According to DFT-r2SCAN, Ti₄GeSi [P4/mcc] has a ρλ figure of merit along the worst transport axis of 28.7 ×10⁻¹⁶ Ω m². According to DFT-r2SCAN, TiNi₅Sb [P4/mmm] has a ρλ figure of merit along the worst transport axis of 33.0 ×10⁻¹⁶ Ω m². According to DFT-r2SCAN, InGa₅Sn₄ [P4/mmm] has a ρλ figure of merit along the worst transport axis of 7.53 ×10⁻¹⁶ Ω m². At the DFT-r2SCAN level, LaAl₁₁ [I4₁/amd] shows a ρλ figure of merit along the worst transport axis of 14.4 ×10⁻¹⁶ Ω m². According to DFT-r2SCAN, Ca₄IrSn [C2/c] has a ρλ figure of merit along the worst transport axis of 46.0 ×10⁻¹⁶ Ω m². According to DFT-r2SCAN, Ni2SbAs3 [Pm] has a ρλ figure of merit along the worst transport axis of 22.4 ×10⁻¹⁶ Ω m². According to DFT-r2SCAN, Ta₆NbRh [Amm2] has a ρλ figure of merit along the worst transport axis of 8.22 ×10⁻¹⁶ Ω m². At the DFT-r2SCAN level, Y₃Mg₃Ir₂Cu [P6̄2m] shows a ρλ figure of merit along the worst transport axis of 30.1 ×10⁻¹⁶ Ω m².